Crystal; Space group; Theory; Result
GeSi2C2Sn; I-4m2; PET-OMAD-S (machine-learned potential); "cell volume V 183.0 Å³; number of formula units Z 2"
Hf2TiTe6; P-3m1; rVV10; "cell volume V 271.6 Å³; number of atoms in the cell 9; volume per atom 30.17 Å³"
MgRuP; P4/nmm; DFT-r2SCAN; "cell volume V 93.60 Å³; number of formula units Z 2"
Na8SeS3; Pm-3m; PET-OMat-S (machine-learned potential); "cell volume V 292.7 Å³; number of formula units Z 1"
Hf4Zr3Ti; Pmm2; DFT-r2SCAN; "cell volume V (8 atoms) 175.3 Å³; volume per atom 21.91 Å³"
La3LuBiSb3; Amm2; GAM; cell volume V (Z = 2) 568.6 Å³
MoWSe4; P-6m2; DFT (LDA); "cell volume V 117.8 Å³; number of formula units Z 1; volume per atom 19.64 Å³"
CaZn3SSe3; P3m1; r2SCAN+D4; cell volume V (Z = 1) 193.8 Å³
rock-salt sodium iodide; -; DFT-r2SCAN; "cell volume V 268.3 Å³; number of formula units Z 4"
Sn3GeO8; Immm; DFT-PBEsol; "cell volume V 275.6 Å³; number of atoms in the cell 24"
Sr2ThLi2Se5; C2/m; SevenNet-l3i5 (machine-learned potential); "cell volume V 531.6 Å³; number of atoms in the cell 20; volume per atom 26.58 Å³"
ScPd2Zn2; P-3m1; revTPSS; "cell volume V 84.55 Å³; number of formula units Z 1"
Mg2Cd4ZnTe7; R3m; PET-MAD-S 1.6+D3(BJ) (machine-learned potential); "cell volume V (hexagonal axes) 1391 Å³; number of formula units Z 3; volume per atom 33.11 Å³"
Hf2V3Cr; R-3m; DFT-HSE06; cell volume V (hexagonal axes, 18 atoms) 281.8 Å³
Lu3Co14Pd11; P4/mmm; DFT-PBEsol; cell volume V (Z = 1) 373.2 Å³
MgCdSi2AsP3; P1; DFT-r2SCAN; cell volume V (8 atoms) 172.7 Å³